DFT results

r²SCAN+rVV10 run on triclinic C4H11B10ClNO3Re in P1 finished: average Bader volume of N = 11.7 Å3, average Bader volume of H = 10.0 Å3, average Bader volume of Re = 13.5 Å3, average Bader volume of B = 5.5 Å3, average Bader volume of C = 11.2 Å3, average Bader volume of O = 18.0 Å3
r²SCAN run on (010)-oriented orthorhombic B1 La6 N3 O6 surface in Cmcm, top layer 2 O, then LaN finished: ESS − EV (filled surface states) = 0.17 eV, direction-averaged surface stress (tensile positive) = 3.5 N/m
r²SCAN run on Sr3CoNbO7 in Aea2 finished: shear modulus μ = 68 GPa, Young's modulus of elasticity = 172 GPa
r²SCAN run on tetragonal N4 Sr1 W1 Zn2 in I-42m finished: highest electromechanical coupling k² in the thickness-shear mode = 1.2 %, highest e31,f under substrate clamping = 0.42 C/m2, largest energy harvesting figure of merit e31,f²/ε = 1.3 GPa
r²SCAN run on monoclinic BaTi5O11 (barium pentatitanate) in P2_1/c, barium–titanium anti-site defect pair, charge: 0 (remark: ends as another defect, in which an exchanged atom lies far from the site that it was given) finished: close anti-site pair energy = 3.03 eV
r²SCAN run on L21 Cu2ZrIn finished: Drude plasma energy ħΩ_p = 5.29 eV, Fermi velocity vF (rms) = 7.43 ×10⁵ m/s, product of resistivity and mean free path = 13.1 ×10⁻¹⁶ Ω m²
r²SCAN run on hexagonal B4 Ir3 Y1 in P6_3/m finished: B–B nearest-neighbor distance = 1.76 Å, shortest Ir–B bond length = 2.18 Å, shortest Y–B bond length = 2.63 Å
r²SCAN run on tetragonal Ag1 Pd6 Sn1 in P4/mmm finished: reflectivity at 450 nm = 56 %, reflectivity at 550 nm = 60 %, reflectivity at 633 nm = 62 %, reflectivity at 650 nm = 63 %
r²SCAN+U run on rhombohedral Fe1 In1 O6 Zn3 in R3m finished: E_above_hull = 10 meV per atom, theoretical density = 5.88 g/cm³
BEEF-vdW run on monoclinic Au1 Ca4 Cu3 Ga2 in Cm finished: volume per atom = 22.3 Å³/atom
r²SCAN run on rhombohedral Cr1 Hf1 N2 in R-3m finished: imaginary part of the interband dielectric function at 3 eV = 5.3, imaginary part of the interband dielectric function at 5 eV = 7.7
r²SCAN run on (101)-oriented tetragonal Ge1 Ti1 Y1 surface in P4/nmm, top layer a half-occupied layer of Ge, then Ti finished: surface energy = 1.67 J/m²
r²SCAN run on orthorhombic Ge4 La2 Rh5 in Fmmm finished: average interband ε₂ between 800 and 2500 nm = 34
r²SCAN run on monoclinic Ni1 Sc1 Y1 in P2_1/m finished: formation enthalpy = -0.28 eV/atom
HSE run on reppiaite (Mn5V2O8(OH)4) finished: maximum absolute local magnetic moment on Mn (atomic-sphere integration) = 4.24 μ_B
r²SCAN run on rhombohedral Al3 B5 in R-3m finished: formation enthalpy = -0.03 eV/atom